Calculated properties

Q: What does PBEsol give for K3NaTe2 (#115)?
A: The E_f is -0.95 eV/atom.

Q: What does r²SCAN+rVV10 give for Li5Hf3Se8 (#212)?
A: The E_f is -1.50 eV/atom.

When Co2TiO4 (Fd-3m) is measured, the formation enthalpy is -1447 kJ/mol (298 K).
Task: estimate the r²SCAN+U result for inverse spinel Co2TiO4 (#74).
Answer: E_f -2.15 eV/atom

Q: What does r2SCAN give for YTi3N5 (#12)?
A: The E_f is -1.75 eV/atom.

Task: estimate the LDA result for MgMoS4 (#13).
Answer: E_f -0.74 eV/atom

Q: What does r²SCAN+rVV10 give for TaIrSe4 (Pmn21)?
A: The E_f is -0.75 eV/atom.

Task: estimate the r2SCAN result for CaAgTe2 (#1).
Answer: E_f -0.98 eV/atom

Q: What does r2SCAN give for Y2Fe3Ru (P63/mmc)?
A: The E_f is -0.09 eV/atom.

Q: What does r²SCAN+rVV10 give for Na2VMnH6 (P4/mnc)?
A: The E_f is -0.21 eV/atom.

Task: estimate the r²SCAN+rVV10 result for NdBr2F (#160).
Answer: E_f -2.97 eV/atom

Experiment gives NiSi (Pnma) a formation enthalpy of -20.6 kcal/mol (298 K).
Task: estimate the PET-OMat-S (machine-learned potential) result for NiSi (#194).
Answer: E_f -0.04 eV/atom

Q: What does PET-MAD-S 1.6 (machine-learned potential) give for Cu2ZnGeS2Se2 (#42)?
A: The E_f is -0.51 eV/atom.

Q: What does r2SCAN give for Mn3GaC (#221)?
A: The E_f is -0.16 eV/atom.

Q: What does LDA give for PtSiS (#29) (remark: doubtful: it includes the strain energy of another functional's geometry)?
A: The E_f is -0.88 eV/atom.

Task: estimate the LDA result for Mg2Cd (#15).
Answer: E_f -0.10 eV/atom

Q: What does r2SCAN give for Cr3Si-type V3Pt?
A: The E_f is -0.49 eV/atom.